Simulation summary

* Ag₅Pt (P4/mmm, tetragonal): MACE-MPA-0 (machine-learned potential) cell volume V 104.8 Å³, number of atoms in the cell 6
* TiMo (Pm-3m, cubic): TM cell volume (2 atoms) 31.26 Å³
* NbHfCN (R3m, rhombohedral): r2SCAN meta-GGA cell volume V (hexagonal axes, Z = 3) 138.2 Å³
* CaSr₃H₈ (I4/mmm, tetragonal): HSE06 hybrid DFT unit-cell volume 379.7 Å³, number of atoms in the cell 24
* arsenopyrite-type CoSb₂: r2SCAN meta-GGA volume of the conventional unit cell 241.3 Å³, number of formula units Z 4
* NiLi₂Sb (F-43m, cubic): DFT (PBE) volume of the conventional unit cell 232.5 Å³, number of atoms in the cell 16, volume per atom 14.53 Å³
* Mo₃WO₈ (Pmm2, orthorhombic): r2SCAN+rVV10 unit-cell volume 135.4 Å³, number of atoms in the cell 12, volume per atom 11.29 Å³
* AgNi₂Mg₆ (Immm, orthorhombic): r2SCAN meta-GGA volume of the conventional unit cell 645.8 Å³, number of atoms in the cell 36
* Ni₄TiZrHfAs₄ (Pm, monoclinic): r2SCAN meta-GGA volume of the conventional unit cell (Z = 1) 170.8 Å³, volume per atom 15.53 Å³
* Re₃W₃TlSe₈ (R3, rhombohedral): HSE06 hybrid DFT unit cell volume (hexagonal axes) 977.0 Å³, number of atoms in the cell 45
* YF₃ (Pm-3m, cubic): r2SCAN meta-GGA cell volume V (4 atoms) 82.31 Å³
* Sc4As3Te (Cmmm): r2SCAN+rVV10 conventional cell volume 343.0 Å³, number of formula units Z 2